Computed values

compound, space group, method, result
PdYbAs, "P-62m, no. 189", r2SCAN meta-GGA, N(E_F) with SOC 2.30 per eV per atom
La4NiSb, P21/m, r2SCAN meta-GGA, N(E_F) with SOC 0.77 per eV per atom
Bi2Sn3PtCa3, "P-62m, no. 189", r2SCAN+rVV10, N(E_F) with SOC 0.41 per eV per atom
La5Sn2Sb, I4/mcm, r2SCAN meta-GGA, N(E_F) with SOC 0.69 per eV per atom
IrPd2Te6, "P-31m, no. 162", r2SCAN+rVV10, N(E_F) with SOC 0.32 per eV per atom
W2Ce3N6, "I4/mmm, no. 139", r2SCAN meta-GGA, N(E_F) with SOC 0.54 per eV per atom
RhNiBaSb2, "I-4m2, no. 119", r2SCAN meta-GGA, N(E_F) with SOC 0.75 per eV per atom
Zr3Hf6O, "Cmc21, no. 36", r2SCAN meta-GGA, N(E_F) with SOC 0.52 per eV per atom; E_coh (SOC) 6.17 eV per atom
PtNi15Ge4, "P4/mmm, no. 123", r2SCAN meta-GGA, N(E_F) with SOC 0.89 per eV per atom
PtSe2 (platinum diselenide), "Pnma, no. 62", r2SCAN meta-GGA, N(E_F) with SOC 0.04 per eV per atom
Y2ScTe2, P4/mbm, r2SCAN+rVV10, N(E_F) with SOC 0.60 per eV per atom
Ag36Tl7Te22, "Fm-3m, no. 225", r2SCAN+rVV10, N(E_F) with SOC 0.21 per eV per atom
Ba6Se3I2, "C2/m, no. 12", r2SCAN+rVV10, N(E_F) with SOC 0.51 per eV per atom
SnGaCuNiLa, "P4/nmm, no. 129", r2SCAN meta-GGA, N(E_F) with SOC 0.49 per eV per atom
Au5SrSb2, "Immm, no. 71", r2SCAN meta-GGA, N(E_F) with SOC 0.32 per eV per atom
IrRu3Ti4, "Pmmm, no. 47", r2SCAN meta-GGA, N(E_F) with SOC 0.36 per eV per atom; E_coh (SOC) 6.27 eV per atom